We ran r2SCAN+rVV10 with HSE06 band edges on P42/mnm SnO2(100) on P-1 Te3SeO8(001) and found that its valence offset (film less substrate) is -1.08 eV and its conduction offset (film less substrate) is -2.14 eV.

When Pca21 HfO2(110) on Fmmm Cs2P3(100) is calculated with r2SCAN+rVV10 with HSE06 band edges, the valence offset (film less substrate) is -3.26 eV and the conduction offset (film less substrate) is 1.39 eV.

We ran r2SCAN+rVV10 with HSE06 band edges on R-3m MgCN2(11-20) on Pnnm RuP2(010) and found that its valence offset (film less substrate) is -1.28 eV and its conduction offset (film less substrate) is 2.70 eV.

When Fm-3m Xe(100) on Pnma BaCeO3(010) is calculated with r2SCAN+rVV10 with HSE06 band edges, the valence offset (film less substrate) is -2.75 eV and the conduction offset (film less substrate) is 0.323 eV.

We ran r2SCAN+rVV10 with HSE06 band edges on the I41/amd ScPO4(110)/4H SiC(11-20) heterojunction and found that its valence offset (film less substrate) is -3.82 eV and its conduction offset (film less substrate) is -0.26 eV.

We ran r2SCAN+rVV10 with HSE06 band edges on the P42/nmc HfO2(001)/R-3c InF3(10-14) heterojunction and found that its valence offset (film less substrate) is 1.93 eV and its conduction offset (film less substrate) is 1.80 eV.

We ran r2SCAN+rVV10 with HSE06 band edges on the P-4m2 CdZnTe2(100) [zincblende (110)]/Pnnm OsSb2(110) heterojunction and found that its valence offset (film less substrate) is 0.27 eV and its conduction offset (film less substrate) is 0.92 eV.

When the I-42d AgGaS2(101)/I-42d MgSiAs2(101) heterojunction, fit 2 is calculated with r2SCAN+rVV10 with HSE06 band edges (remark: this method missed its lab check), the valence offset (film less substrate) is -0.35 eV and the conduction offset (film less substrate) is 0.16 eV.

When Fm-3m KBr(100) on I4/mmm Li2CN2(213), fit 2 is calculated with r2SCAN+rVV10 with HSE06 band edges, the valence offset (film less substrate) is -0.998 eV and the conduction offset (film less substrate) is -0.400 eV.

We ran r2SCAN+rVV10 with HSE06 band edges on the P-4m2 InGaSb2(001) [zincblende (100)]/P3121 Te(10-10) heterojunction and found that its valence offset (film less substrate) is 0.38 eV and its conduction offset (film less substrate) is 0.08 eV.

We ran r2SCAN+rVV10 with HSE06 band edges on the P-3m1 ZrS2(0001)/I4/mmm K2HgO2(001) heterojunction and found that its valence offset (film less substrate) is -0.890 eV and its conduction offset (film less substrate) is -2.51 eV.

When the Fm-3m PbSe(110)/I-42d CuAlS2(110) heterojunction is calculated with r2SCAN+rVV10 with HSE06 band edges, the valence offset (film less substrate) is 0.520 eV and the conduction offset (film less substrate) is -2.30 eV.

When the R-3m RbTbSe2(10-11)/P-3m1 CaZn2As2(10-11) heterojunction, fit 2 is calculated with r2SCAN+rVV10 with HSE06 band edges (remark: 4f levels left out), the valence offset (film less substrate) is -1.36 eV and the conduction offset (film less substrate) is -0.0344 eV.

When the F-43m CdSe(110)/I-42d ZnSnAs2(110) heterojunction is calculated with HSE06 (remark: not checked against measurements), the valence offset (film less substrate) is -0.94 eV and the conduction offset (film less substrate) is -0.21 eV.

When the Pmn21 Ag3PS4(010)/I41/a CaMoO4(112) heterojunction is calculated with r2SCAN+rVV10 with HSE06 band edges, the valence offset (film less substrate) is 2.56 eV and the conduction offset (film less substrate) is 0.04 eV.

We ran r2SCAN+rVV10 with HSE06 band edges on the Pnma Bi2S3(100)/Immm RbO(011) heterojunction and found that its valence offset (film less substrate) is -1.16 eV.

We ran r2SCAN+rVV10 with HSE06 band edges on the P3121 BeF2(10-10)/R-3c Al2O3(01-12) heterojunction and found that its valence offset (film less substrate) is -3.09 eV and its conduction offset (film less substrate) is -0.222 eV.

We ran r2SCAN+rVV10 with HSE06 band edges on the P-3m1 MgCl2(0001)/Pnnm InS(101) heterojunction and found that its valence offset (film less substrate) is -3.57 eV and its conduction offset (film less substrate) is 1.55 eV.

When the I-42m Cu2ZnGeSe4(001)/Cmcm BaZnOS(010) heterojunction is calculated with r2SCAN+rVV10 with HSE06 band edges, the valence offset (film less substrate) is 1.35 eV and the conduction offset (film less substrate) is -1.23 eV.

When P21/m HfS3(001) on Pnnm RuSb2(110) is calculated with r2SCAN+rVV10 with HSE06 band edges, the valence offset (film less substrate) is -0.550 eV and the conduction offset (film less substrate) is 0.866 eV.

When the I4/mmm Ca4P2O(001)/F-43m InSb(110) heterojunction is calculated with r2SCAN+rVV10 with HSE06 band edges, the valence offset (film less substrate) is -0.68 eV.

When the P4/nmm CaHI(001)/I4/mmm CaO2(001) heterojunction is calculated with r2SCAN+rVV10 with HSE06 band edges, the valence offset (film less substrate) is -0.0468 eV and the conduction offset (film less substrate) is -1.24 eV.

We ran r2SCAN+rVV10 with HSE06 band edges on R-3m Bi2Se3(0001) on P63/mmc MoS2(0001) and found that its valence offset (film less substrate) is -0.15 eV.

We ran r2SCAN+rVV10 with HSE06 band edges on P-1 In4Sn3O12(001) on R-3m KLaTe2(0001) and found that its valence offset (film less substrate) is -2.93 eV and its conduction offset (film less substrate) is -2.11 eV.